Computed values

Crystal	Symmetry	System	Theory	Remark	Result
Ra3RhO6	C2/m	-	DFT-r2SCAN	-	ΔE_hull 28 meV/atom; E_coh per atom 4.67 eV per atom; volumetric mass density 8.19 g/cc; SOC-corrected formation energy -1.984 eV per atom
Ir5Ti2Si	Pbam	-	DFT-r2SCAN	-	average QTAIM charge of Ti 1.63 e; average QTAIM charge of Ir -0.87 e; average QTAIM charge of Si 1.07 e
Nb8TiHf	Cmmm	+4.5% (010) biaxial strain, out-of-plane dimension fixed	PET-MAD-S 1.6 (machine-learned potential)	-	lowest zone-centre optic mode frequency (negative when imaginary) 30.59 1/cm
Y6SbAs2S3	C2/m	-	DFT-r2SCAN	-	second-order elastic constant C46 -11.0 GPa
Al4CN2O	I-42m	-	DFT-PBEsol	without LO-TO splitting	maximum zone-center phonon frequency (no LO-TO splitting) 816 1/cm
AgSbF6	Ia-3	S on F's site, in the growth that favours it most	r²SCAN with HSE06 band edges	further charges may be stable	defect formation energy at mid-gap 1.53 eV
SnHgTl2Te4	I-42m	-	r²SCAN+SOC	The undoped crystal's own electrons and holes change the coefficient by 10 μV/K or more up to 10¹⁸ per cm³ at 300 K, up to 10¹⁹ at 600 K and up to 10²⁰ at 900 K, and the second set's often at heavier doping and lower temperature too. Those values, of which some even have their sign reversed, hang on the gap, and on giving electrons and holes the same relaxation time. r2SCAN usually makes a gap too narrow. HSE06 gives these bands a gap of 0.38 eV	intrinsic electrical conductivity divided by the relaxation time at room temperature 0.062 ×10¹⁸ per Ω m s; intrinsic electrical conductivity divided by the relaxation time at 600 K 0.86 ×10¹⁸ per Ω m s; intrinsic electrical conductivity divided by the relaxation time at 900 K 2.6 ×10¹⁸ per Ω m s
Cd2Ir3Zr2	R-3m	-	mBEEF	-	ΔHf -0.54 eV per atom
amorphous Si65Sr21Al14 oxynitride with 40% N	-	-	r²SCAN+rVV10	a learned potential made the glass	Cahill–Pohl κ_min at room temperature 1.1 W/mK; high-temperature minimum thermal conductivity (Cahill model) 1.4 W/mK; longitudinal acoustic (LA) sound velocity vLA 6.46 km s⁻¹; shear wave speed 3.67 km s⁻¹
Pd2Mg2Si3	C2/m	-	DFT-r2SCAN	-	electric field gradient Vzz at Mg -0.78 ×10²¹ V/m²; EFG asymmetry (Mg) 0.76; magnitude of e²qQ/h at the Mg site 3.75 MHz; frequency of the uppermost Mg NQR line 1.03 MHz; electric field gradient Vzz at Pd 2.64 ×10²¹ V/m²; EFG asymmetry (Pd) 0.29
K2MnHf3S8	R3m	-	r²SCAN+rVV10 shifted to the HSE06 gap	-	long-wavelength limit of the optical refractive index n∞ 2.32; electronic part of the relative permittivity (εel) 5.40; optical constant n at 589 nm 2.54; long-wavelength Δn 0.283; birefringence at 589 nm 0.471; E_onset (direct absorption, α = 1/μm) 2.08 eV
Cd2OS	Cm	-	DFT-r2SCAN	-	average QTAIM charge of Cd 1.07 e; average QTAIM charge of O -1.20 e; average QTAIM charge of S -0.95 e
Ga4ZnRh3Ca2	P-4m2	-	DFT-r2SCAN	-	ΔHf -0.63 eV per atom
Ni2Fe	Pnma	-	DFT-r2SCAN	-	Fe 3d partial density of states at the Fermi level per eV per Fe atom 0.44; Ni 3d partial density of states at the Fermi level per eV per Ni atom 0.46
Cu2SiP2	I-42d	-	DFT-r2SCAN	-	elastic shear modulus 50.3 GPa; tensile modulus 131 GPa; transverse contraction ratio 0.30; volumetric mass density 4.61 g/cc; inverse volume compressibility 112 GPa; elastic anisotropy (universal index) 0.28
NdRh3Si2	Imma	-	DFT-r2SCAN	-	average QTAIM charge of Nd 1.64 e; average QTAIM charge of Rh -0.91 e; average QTAIM charge of Si 0.54 e